First-principles data

1. ScHf5 (P-62m): r2SCAN atomic volume 23 Å3/atom
2. Mg2SnVO6 (P1): r2SCAN+U conduction-band effective mass 2.20 mₑ
3. amorphous Ge18In16Se37S29: r2SCAN with HSE06's shift (remark: a learned potential made the glass) refractive index at 1550 nm 2.435
4. CeHf7O16 (P1), (010) surface, half a layer of O termination above O and 2 O and, on the other side, half a layer of O termination above 2 O: r2SCAN surface energy averaged over both terminations 1.27 J/m², average tensile surface stress (τ_11 + τ_22)/2 3.6 N/m
5. TlSnAsTe3 (P21/m): r2SCAN+rVV10 Tl-6s N(E_F) per eV per Tl atom 0.033, Tl-6p N(E_F) per eV per Tl atom 0.039, Sn-5s N(E_F) per eV per Sn atom 0.12, Sn-5p N(E_F) per eV per Sn atom 0.017, As-4s N(E_F) per eV per As atom 0.010, As-4p N(E_F) per eV per As atom 0.060
6. Y2Pd2Sn (C2/c): r2SCAN Y-4d N(E_F) per eV per Y atom 0.60, Pd-4d N(E_F) per eV per Pd atom 0.13, Sn-5s N(E_F) per eV per Sn atom 0.019, Sn-5p N(E_F) per eV per Sn atom 0.25
7. InSI (indium sulfide iodide) (P21/c): HSE06 enthalpy of formation -0.7 eV/atom
8. LiMnPO4 (Cc): r2SCAN+U enthalpy of formation -2.5 eV/atom
9. RbCa2Cl5 (Immm): r2SCAN+rVV10 mean Bader atomic volume of rubidium 28.3 Å3, mean Bader atomic volume of calcium 13.1 Å3, mean Bader atomic volume of chlorine 31.5 Å3
10. Ti3P-type Nb3Si: PBEsol Drude plasma frequency in the a direction 2.1 eV, plasma frequency ω_p along c 2.1 eV
11. SrZnNi(PO4)2 (P-1): r2SCAN+U shifted to the HSE06 gap direct-transition absorption onset at α = 1 × 10⁴ cm⁻¹ 5.62 eV, calculated onset–gap separation (E_onset − E_gap) 0.13 eV, direct-transition absorption onset at α = 10 × 10⁴ cm⁻¹ 6.42 eV, 589 nm absorption coefficient due to k-conserving transitions 0.00 per μm, limiting efficiency of a 0.5-micrometre-thick solar cell based on the direct absorption spectrum 0.0 %
12. C11H10O3N2S (Cm): r2SCAN+rVV10 enthalpy of formation -0.2 eV/atom
13. Sc4Ir3Pd (P4/mmm), 193Ir Mössbauer resonance: r2SCAN site-averaged isomer shift δ_IS (rel. to Ir metal) 1.38 mm/s
14. Cs5NbS4Br2 (Amm2): r2SCAN+rVV10 shifted to the HSE06 gap n_∞ 1.85, electronic dielectric constant 3.43, refractive index at 589 nm 1.93, long-wavelength refractive-index anisotropy 0.021, birefringence at 589 nm 0.023, Abbe coefficient 14
15. Ag4TeS5 (I4/m): r2SCAN N(E_F) with SOC 0.41 per eV per atom
16. SrAl2SiO3N2 (P212121), hole-type charge carriers: r2SCAN + spin-orbit coupling (remark: The holes are so heavy that they may hop rather than move in bands, which the calculation assumes) thermoelectric power at 600 K and a carrier density of 1e+18 cm⁻³ 772 uV/K, thermoelectric power at 600 K and a carrier density of 1e+19 cm⁻³ 573 uV/K, thermoelectric power at 600 K and a carrier density of 1e+20 cm⁻³ 375 uV/K, thermoelectric power at 600 K and a carrier density of 1e+21 cm⁻³ 178 uV/K
17. CaAgGa (C2/m): r2SCAN enthalpy of formation -0.4 eV/atom
18. TaIrSi (Pnma): vdW-DF-C09 DOS near E_F (about ±0.4 eV) 0.313 states/eV per atom
19. Cu2ZnSnSeS3 (P1), (11-1) surface, Cu termination above SnS2, from the bulk band edges: r2SCAN E_vac − E_CBM 5.0 eV
20. Ta2ZrMoC4 (Pmmm): PBEsol Debye temperature from elastic wave velocities 640.1 K
21. BaPdSn3 (I4mm): r2SCAN % change in a per 1% change in cell volume 0.34, Δc/c (%) per 1% ΔV/V 0.32
22. Ba2PdF6 (Cmce), hole-type charge carriers: HSE06 + spin-orbit coupling (remark: The holes are so heavy that they may hop rather than move in bands, which the calculation assumes) thermoelectric power at 900 K and a carrier density of 1e+18 cm⁻³ 810 uV/K, thermoelectric power at 900 K and a carrier density of 1e+19 cm⁻³ 612 uV/K, thermoelectric power at 900 K and a carrier density of 1e+20 cm⁻³ 413 uV/K, thermoelectric power at 900 K and a carrier density of 1e+21 cm⁻³ 208 uV/K
23. CaMnAs2O7 (P21/c): r2SCAN+U elastic stiffness C11 141 GPa, elastic stiffness C12 67.0 GPa, elastic stiffness C13 42.9 GPa, elastic stiffness C22 120 GPa, elastic stiffness C23 34.7 GPa, elastic stiffness C33 101 GPa
24. Na2SrBr2Cl2 (C2/m): r2SCAN+rVV10 energy separation between the two highest valence bands 0.11 eV